Calculated properties

Within r²SCAN, Ag6InSb (P4/mmm) is found to have a mean Bader basin volume (Ag) of 18.2 Å³, a mean Bader basin volume (In) of 18.4 Å³ and a mean Bader basin volume (Sb) of 23.1 Å³.
Within r2SCAN+rVV10, In2O3(110) (Ia-3) with a ZrS3(001) (P2_1/m) overlayer is found to have a work of separation of 0.520 J/m², a shortest distance across of 2.81 Å and an interface dipole of -0.770 eV.
Within r²SCAN, orthorhombic Li2Si2O5 (Ccc2) is found to have a mean Bader charge (Li) of 0.90 e, a mean Bader charge (Si) of 3.34 e and a mean Bader charge (O) of -1.69 e.
C6H11N3O3 (P21) was studied in r2SCAN+rVV10, where its electrons per atom (filled shells, C 2p) equals 2.5, its band centre from the valence band top (filled shells, C 2p) equals -4.92 eV, its electrons per atom (filled shells, H 1s) equals 0.6, its band centre from the valence band top (filled shells, H 1s) equals -5.24 eV, its electrons per atom (filled shells, O 2p) equals 4.7 and its band centre from the valence band top (filled shells, O 2p) equals -2.72 eV.
Within r²SCAN, orthorhombic Sc2GeO5 (Cmc2_1) (fixed Sc2SiO5 cell) is found to have a lowest optical phonon at the zone centre (negative if imaginary) of 83.29 cm⁻¹.
tetragonal In4Al4SnSiTe8 (P-4) (temperature: 600, bands: hse06, carriers: electrons, doping: 19) was studied in phonons at Γ and the response to a field (r2SCAN+rVV10), where its static permittivity, as AMSET was given it equals 12.0 and its polar phonon's effective energy equals 22 meV.
Within PET-MAD-S 1.6 (machine-learned potential), Tl2Te5 (C2/m) is found to have a bulk modulus of 19 GPa.
The neutral Hf vacancy (VHf) in cubic HfTa3C4 (Pm-3m) (Hf-rich growth conditions) was studied in r²SCAN, where its unrelaxed formation energy equals 6.20 eV and its change of net moment equals 0.0 μB.